Simulation summary

MgCoGaO4 (P4_122), for T = 600 K by r2SCAN+U -> cubic-to-harmonic force ratio in percent at classical thermal displacements 20, 4ph percentage of the scattering rate of heat-carrying modes 5, percent of lattice heat conduction due to interband phonon tunneling 4
BaSrAs4 (Pm), for T = 600 K by r2SCAN+rVV10 -> cubic-to-harmonic force ratio in percent at classical thermal displacements 29, 4ph percentage of the scattering rate of heat-carrying modes 10, percent of lattice heat conduction due to interband phonon tunneling 11